Re2Se3Te in P3m1 was studied in PBE+rVV10L, where its volume of the conventional unit cell equals 129.6 Å³, its number of formula units Z equals 1 and its volume per atom equals 21.60 Å³.
Within r2SCAN, tetragonal calcium tin arsenide (CaSnAs₂) in I-42d is found to have a volume of the conventional unit cell of 476.4 Å³ and a number of formula units Z of 4.
Within MACE-MPA-0 (machine-learned potential), monoclinic Sc₄PAsBiSb in P2/m is found to have a volume of the conventional unit cell of 181.8 Å³ and a number of formula units Z of 1.
trigonal beryllium cadmium mercury telluride (BeCdHgTe₃) in P3m1 was studied in HSE06, where its volume of the conventional unit cell (6 atoms) equals 185.3 Å³.
Within r2SCAN, Tl4CdU3O12 in Im-3m is found to have a volume of the conventional unit cell (40 atoms) of 644.4 Å³ and a volume per atom of 16.11 Å³.
Within PBEsol, GdCo5 in P6/mmm (remark: not the ground state) is found to have a volume of the conventional unit cell of 79.16 Å³ and a number of atoms in the cell of 6.
Y2CoGe3 in Cm was studied in r2SCAN, where its volume of the conventional unit cell equals 229.6 Å³ and its number of atoms in the cell equals 12.
Within GFN1-xTB (tight binding), hexagonal W₃NbS₂Se₆ in P-6m2 is found to have a volume of the conventional unit cell of 217.8 Å³ and a number of formula units Z of 1.
orthorhombic Ti-Mo compound Ti₃Mo in Imma was studied in HSEsol, where its volume of the conventional unit cell (Z = 4) equals 257.0 Å³.
orthorhombic W-Mo-Ru compound WMo₂Ru₅ in Fmm2 was studied in HSE06, where its volume of the conventional unit cell equals 450.7 Å³, its number of formula units Z equals 4 and its volume per atom equals 14.08 Å³.
monoclinic Sc-Ti-V-Co compound Sc₄TiVCo₆ in C2/m was studied in PET-OMat-S (machine-learned potential), where its volume of the conventional unit cell (Z = 2) equals 345.5 Å³.
Within EAM (force field), rhombohedral Ta-Mo compound Ta₂Mo₃ in R-3m is found to have a volume of the conventional unit cell (hexagonal axes, Z = 3) of 247.5 Å³.
Within PET-MAD-S 1.6 (machine-learned potential), monoclinic Ca₄PNbS₈ in C2/m is found to have a volume of the conventional unit cell (28 atoms) of 632.5 Å³.
rhombohedral AlSrB₂O₆ in R-3 was studied in PBEsol, where its volume of the conventional unit cell (hexagonal axes, Z = 3) equals 323.5 Å³.
Within HISS, orthorhombic Sn₃CSi₂ in Imm2 is found to have a volume of the conventional unit cell (Z = 2) of 290.0 Å³ and a volume per atom of 24.17 Å³.
cubic Sn₄Cu₆Si₆P₁₂S in I-43m was studied in r2SCAN+rVV10, where its volume of the conventional unit cell (Z = 2) equals 1071 Å³ and its volume per atom equals 18.47 Å³.